1. SrAgGa2Ge (space group Imm2): r2SCAN meta-GGA Ag 4d PDOS per atom integrated over occupied states 9.8, Ag 4d-band center vs. EF (occupied states) -5.32 eV, Ga 4s PDOS per atom integrated over occupied states 1.2, Ga 4s-band center vs. EF (occupied states) -6.76 eV, Ga 4p PDOS per atom integrated over occupied states 2.4, Ga 4p-band center vs. EF (occupied states) -3.37 eV
2. sinoite (Si2ON2), arsenic dopant on a nitrogen site (As_N): r2SCAN with HSE06 band edges (remark: further charges may be stable) zero-phonon line (ZPL) for hole capture at q = -2 5.10 eV, reorganization energy for hole capture by the q = -2 defect 2.19 eV, vertical emission energy for radiative hole capture by the -2 state 2.91 eV, emission bandwidth at 300 K for hole capture by a center of charge -2 0.85 eV
3. monoclinic Fe3ZnB2 (space group No. 12): r2SCAN meta-GGA worst-axis resistivity scaling figure of merit ρ0 × λ 31.3 ×10⁻¹⁶ Ω m²
4. trigonal CeZnGeH (space group No. 156): r2SCAN meta-GGA energy above hull (E_hull) 0.0 meV atom⁻¹, E_coh per atom 3.63 eV/atom, volumetric mass density 6.82 g/cm³
5. amorphous Si0.58Al0.3Zr0.12Ox: r2SCAN+rVV10 (remark: a learned potential made the glass) constant-volume specific heat (harmonic approximation, 100 K) 0.243 J/(g K), constant-volume specific heat (harmonic approximation, 150 K) 0.385 J/(g K), constant-volume specific heat (harmonic approximation, 200 K) 0.503 J/(g K), constant-volume specific heat (harmonic approximation, 250 K) 0.602 J/(g K), constant-volume specific heat (harmonic approximation, 300 K) 0.683 J/(g K), constant-volume specific heat (harmonic approximation, 400 K) 0.803 J/(g K)
6. monoclinic Ba3Cu2Au4 (space group No. 12): r2SCAN meta-GGA optical dielectric constant (real part, 633 nm) -2.9, imaginary dielectric function ε2(633 nm) 13
7. orthorhombic LaY2Ir2PtZn3 (space group No. 38): r2SCAN meta-GGA average volume per atom 19.7 Å^3/atom
8. MgO, Co_i diffusion, rock-salt, charge state +1, unpaired electrons: 2: r2SCAN meta-GGA (remark: this method missed its lab check) migration energy barrier for 3D percolation 0.28 eV
9. monoclinic Rb2Cr2SnSe6 (space group No. 12): r2SCAN+rVV10 energy above hull (E_hull) 8 meV atom⁻¹, E_coh per atom 3.59 eV/atom, volumetric mass density 4.82 g/cm³, spin-orbit-corrected formation energy per atom -0.970 eV/atom
10. monolayer Bi2Se3 on graphite: r2SCAN+rVV10 with HSE06 band edges (remark: this method failed a lab check: a barrier's change between two contacts, against spectra) EF − Ev at the interface 1.517 eV
11. monoclinic SnH5C2PO3 (space group No. 9): r2SCAN+rVV10 stiffness matrix element C44 11.7 GPa, stiffness matrix element C55 24.0 GPa, stiffness matrix element C66 5.6 GPa, stiffness matrix element C15 5.4 GPa, stiffness matrix element C25 5.0 GPa, stiffness matrix element C35 7.2 GPa
12. tetragonal Y2NiZn (space group No. 123): HSE06 hybrid DFT E_form -0.38 eV/atom
13. tetragonal Sr2Ta2O5N (space group No. 123): r2SCAN meta-GGA size of the N NMR quadrupolar coupling CQ 1.71 MHz, frequency of the uppermost N NQR line 1.28 MHz
14. tetragonal Mn5Co4Ru (space group No. 123): r2SCAN meta-GGA D(EF) 0.69 per eV per atom
15. cubic SnV4Se8 (space group No. 216): r2SCAN meta-GGA E_coh per atom 4.10 eV/atom, spin-orbit-corrected formation energy per atom -0.859 eV/atom
16. K3As11 (space group Pbcn): r2SCAN+rVV10 energy above hull (E_hull) 0.0 meV atom⁻¹, E_coh per atom 2.93 eV/atom, volumetric mass density 3.73 g/cm³
17. tetragonal Pt7Al2Sn (space group No. 139): r2SCAN meta-GGA bare conduction-electron plasma energy Ep 3.84 eV, lowest bare plasma energy over all polarisations 3.23 eV, lowest volume plasmon energy Ep 17.38 eV, −ε′/ε″ (633 nm) 0.24, solar-weighted absorptance of an optically thick sample 36 %, T_lum (film thickness 10 nm) 18 %
18. tetragonal Ti2AlGeSbTe (space group No. 115): r2SCAN meta-GGA total magnetic moment per atom 0.00 μB/atom
19. tetragonal Ho4SnTe3 (space group No. 139): r2SCAN+rVV10 E_form -1.41 eV/atom
20. GaAl2As3 (space group Pmn21), (100) surface, 4.0 Å film: optB86b-vdW calculated bandgap energy 1.84 eV
21. orthorhombic KZr2Se6 (space group No. 71): r2SCAN+rVV10 optical dielectric constant (real part, 633 nm) 4.8, imaginary dielectric function ε2(633 nm) 3.9
22. rhombohedral Ca2Ni6SiP (space group No. 166): r2SCAN meta-GGA worst-axis resistivity scaling figure of merit ρ0 × λ 39.7 ×10⁻¹⁶ Ω m²
23. CdHg5Te6 (space group P3m1), +1.6% uniaxial strain along [0001]: r2SCAN meta-GGA minimum optical phonon frequency ω_min at the Γ point (imaginary modes negative) 14.86 cm^-1
24. CaAu3B (space group P4mm): DFT (PBEsol) bulk modulus B0 122 GPa
25. monoclinic NaSr4Sb3O12 (space group No. 14): r2SCAN meta-GGA dimensionless Fröhlich coupling strength for electrons 2.32, polaron binding energy for electrons 143 meV, electron effective mass including polaronic renormalisation 0.78 m_e, Fröhlich polaron coupling constant for holes 5.54, effective longitudinal optical phonon frequency 60 meV
26. Sr2WO5 (space group C2/c), +2.4% biaxial strain in the (001) plane: DFT (PBEsol) average volume per atom 15.0 Å^3/atom
27. orthorhombic Mg6ZnSb (space group No. 38): r2SCAN meta-GGA Zn-3d N(EF) per eV per Zn atom 0.004, Sb-5s N(EF) per eV per Sb atom 0.013, Sb-5p N(EF) per eV per Sb atom 0.24
28. PtTeSe4, neutral selenium vacancy defect (Vac_Se) (next to 2 Pt and 1 Te) in a sheet, 36-atom cell, from the pure elements: SG4 (remark: doubtful: it includes the strain energy of another functional's geometry) formation energy E_f 1.35 eV
29. triclinic C30H24CoN8O10 (space group No. 2): r2SCAN+rVV10 stiffness matrix element C45 -18.2 GPa, stiffness matrix element C46 -17.2 GPa, stiffness matrix element C56 18.0 GPa
30. tetragonal CuIn2PS2 (space group No. 119), indium on the copper site (In_Cu): r2SCAN with HSE06 band edges (remark: further charges may be stable) (2+/1+) CTL above the VBM 0.93 eV, (2+/1+) CTL below the CBM 0.04 eV, (1+/0) CTL above the VBM 0.97 eV, (1+/0) CTL below the CBM 0.01 eV
31. Th7Os3 (space group P63mc): r2SCAN meta-GGA Th 6d PDOS per atom integrated over occupied states 2.8, Th 6d-band center vs. EF (occupied states) -2.05 eV, Th 5f PDOS per atom integrated over occupied states 0.5, Th 5f-band center vs. EF (occupied states) -1.64 eV, Os 5d PDOS per atom integrated over occupied states 6.9, Os 5d-band center vs. EF (occupied states) -2.50 eV
32. Sr4Sb2O (space group I4mm): DFT-LDA (remark: doubtful) average electronic part of the relative permittivity 9.898, static refractive index n(0) averaged over directions 3.146